DFT results

Rb<sub>3</sub>ReO<sub>5</sub> (P2<sub>1</sub>/c, No. 14); r²SCAN; magnetic moment per formula unit: 0.00 μB
Mn<sub>2</sub>Ni<sub>3</sub>Cu (P4/mmm, No. 123); HSEsol (remark: doubtful: it relaxed to a cell whose proportions differ from the given one's by over 8%); total magnetic moment: 0.00 μB/formula unit
Gd3NbO7 (Pc); r²SCAN; magnetic moment per formula unit: 0.00 μB
Li<sub>5</sub>Fe<sub>2</sub>Ir<sub>2</sub>O<sub>10</sub> (C2, No. 5); PBE+U; net magnetic moment: 0.17 μB per formula unit
LiGaP2S6 (R3); r²SCAN; total magnetic moment: 0.00 μB/formula unit
CsNb6I11 (P6322); r2SCAN+rVV10; net moment: 0.00 μB/formula unit
Co<sub>3</sub>AgAl<sub>4</sub> (Im-3m, No. 229); GGA-PBEsol (remark: another spin order may be lower); net magnetic moment per f.u.: 1.27 Bohr magnetons
IrTeBr (F-43m, No. 216); GGA-PBE; total magnetic moment: 0.00 μB/formula unit
TiO (Fm-3m); r²SCAN; total spin moment: 0.00 μB per formula unit
Ta<sub>2</sub>VPd<sub>8</sub> (C2/m, No. 12); r²SCAN; magnetic moment: 0.00 μB per formula unit
Rb2AgNbTe4 (Fddd); r2SCAN+rVV10; net magnetic moment: 0.00 μB per formula unit
Rb<sub>2</sub>RaCu (P-3m1, No. 164); r²SCAN; magnetic moment: 0.00 μB per formula unit
LaGdF<sub>6</sub> (P-6m2, No. 187); HSE; total spin moment: 7.00 μB/formula unit
Pd<sub>7</sub>CuAu<sub>4</sub> (P-1, No. 2); r²SCAN; magnetic moment: 0.62 μB per formula unit
Ni<sub>3</sub>Mo<sub>2</sub>O<sub>8</sub>(TeO<sub>3</sub>) (C2/m, No. 12); r2SCAN+U; total magnetic moment: 0.00 μB per formula unit
HgNi<sub>3</sub>O<sub>6</sub> (C2/m, No. 12); r²SCAN (remark: the magnetic order is undecided); net magnetic moment per f.u.: 0.00 Bohr magnetons
Co6BPb2 (P-62m); PBEsol+SOC (remark: another spin order may be lower); total spin moment: 6.65 μB per formula unit
Ca<sub>2</sub>Co<sub>3</sub>PdGe<sub>2</sub>P<sub>2</sub> (C2, No. 5); r²SCAN (remark: another spin order may be lower); total spin moment per formula unit: 2.61 μB
MnIr<sub>3</sub> (Cmcm, No. 63); vdW-DF2; magnetic moment per formula unit: 0.00 μB
Co2Ni3Al4 (Cmmm); r²SCAN; total spin moment: 3.40 μB/formula unit
LiBaSn (P63/mmc); r²SCAN; total spin moment: 0.8 μB per formula unit
MoPd7 (C2/m); r²SCAN; net magnetic moment per f.u.: 0.00 Bohr magnetons
MgCeSn (I4/mmm, No. 139); HSE (remark: another spin order may be lower); magnetic moment: 1.17 μB/formula unit
NiGa (C2/m, No. 12); r²SCAN; total magnetic moment: 0.00 μB/formula unit